Calculated properties

We ran r2SCAN+rVV10 on a-ZnInSnOx (Zn:In:Sn = 78:14:8) (remark: a learned potential made the glass) and found that its mean Born charge (In) is 3.17 e, its mean Born charge (O) is -2.08 e, its mean Born charge (Sn) is 3.84 e and its mean Born charge (Zn) is 2.11 e.
We ran DFT (r2SCAN) on ordered LaMg0.5Zn1.5Cu2 (space group P-4m2) and found that its resistivity times mean free path along worst axis is 17.0 ×10⁻¹⁶ Ω m².